First-principles data

GFN1-xTB (tight binding) predicts that zincblende gallium phosphide (F-43m) has a unit cell volume (Z = 4) of 180.2 Å³.
MACE-MPA-0 (machine-learned potential) gives Sr2InTaO6 (Fm-3m) a conventional cell volume (40 atoms) of 565.0 Å³ and a volume per atom of 14.12 Å³.
MACE-MPA-0 (machine-learned potential) gives MnSb4 (P-1) a volume of the unit cell of 136.6 Å³ and a number of atoms in the cell of 5.
r2SCAN+rVV10 gives Y(NH3)Br3 (P-1) a unit-cell volume (32 atoms) of 666.6 Å³.
DFT (r2SCAN) gives PdSiBr7 (P-1) a unit cell volume of 603.7 Å³ and a number of formula units Z of 2.
r2SCAN+rVV10 predicts that Ga5BiP4 (Pmn2_1) has a unit cell volume of 1714 Å³ and a number of formula units Z of 8.
DFT (LDA) gives LiCaZn4Ga2Al2 (C222) a unit-cell volume (20 atoms) of 345.8 Å³ and a volume per atom of 17.29 Å³.
DFT (r2SCAN) gives Ba2Pd5Au12 (R-3m) a unit cell volume (hexagonal axes, 57 atoms) of 1113 Å³.
DFT (r2SCAN) gives Cu2TiO3 (Cmc21) a volume of the conventional unit cell of 328.8 Å³ and a number of atoms in the cell of 24.
DFT-PBEsol gives rocksalt sodium bromide (Fm-3m) a unit cell volume (8 atoms) of 209.0 Å³ and a volume per atom of 26.12 Å³.
DFT-PBEsol gives A15 Nb3Ir a unit cell volume (8 atoms) of 133.4 Å³.
DFT (r2SCAN) gives ZrPbO4 (I41/a) a cell volume V (Z = 4) of 292.0 Å³.
r2SCAN0 gives holmium nitride (Fm-3m) a volume of the unit cell (8 atoms) of 113.4 Å³.
r2SCAN+D3(BJ)+SOC gives ordered Ta0.25Nb0.75Zn (I4mm) a cell volume of 261.0 Å³ and a number of atoms in the cell of 16.
DFT-PBEsol predicts that Ag3La2GaO6 (C2/m) has a cell volume of 392.1 Å³ and a number of formula units Z of 2.
r2SCAN+rVV10 gives Cr2AuSe4 (Fd-3m) a conventional cell volume of 1184 Å³, a number of atoms in the cell of 56 and a volume per atom of 21.15 Å³.
DFT-PBEsol gives HfU3N4 (Pm-3m) a unit cell volume (8 atoms) of 106.2 Å³.
MEAM (force field) gives iron palladium (P-6m2) a volume of the unit cell (2 atoms) of 27.31 Å³ and a volume per atom of 13.65 Å³.
DFT (r2SCAN) gives CaYCu2Ga (Imm2) a cell volume (Z = 2) of 198.0 Å³ and a volume per atom of 19.80 Å³.
MACE-MPA-0 (machine-learned potential) gives InGa6P5As2 (R3m) a cell volume (hexagonal axes, Z = 3) of 942.7 Å³.
DFT-PBE gives CdSnZn2O4 (C2/m) a volume of the unit cell of 209.7 Å³ and a number of atoms in the cell of 16.
RPBE predicts that cattierite (cobalt disulfide) has a volume of the conventional unit cell (Z = 4) of 172.3 Å³.
PET-OMat-S (machine-learned potential) gives Cd2InVAs4 (I-4) a unit cell volume (Z = 2) of 437.2 Å³.
rigid-ion Morse (force field) gives Zn2SnGeO6 (R3) a volume of the unit cell (hexagonal axes) of 313.5 Å³ and a number of formula units Z of 3.
hybrid DFT (HSE06) gives BaCdO2 (Pnma) a unit cell volume of 271.2 Å³, a number of atoms in the cell of 16 and a volume per atom of 16.95 Å³.
r2SCAN+rVV10 gives AlGeTe (R-3m) a unit cell volume (hexagonal axes, Z = 6) of 506.0 Å³.
r2SCAN+rVV10 predicts that cubic Laves phase LaRh2 has a unit-cell volume (24 atoms) of 442.1 Å³.
r2SCAN+rVV10 predicts that Be2Zn3SSe4 (R3m) has a cell volume V (hexagonal axes) of 590.0 Å³ and a number of formula units Z of 3.
r2SCAN+rVV10 gives CsCrNpS4 (P-1) a unit cell volume of 381.2 Å³, a number of formula units Z of 2 and a volume per atom of 27.23 Å³.
DFT-PBEsol predicts that ordered InP0.5As0.5 (P-4m2) has a conventional cell volume (4 atoms) of 107.1 Å³.
DFT-PBEsol predicts that In3GaAl2P4As2 (Cm) has a unit-cell volume of 564.4 Å³ and a number of atoms in the cell of 24.
EAM (force field) predicts that AgPb (Pm-3m) has a cell volume V (2 atoms) of 46.29 Å³.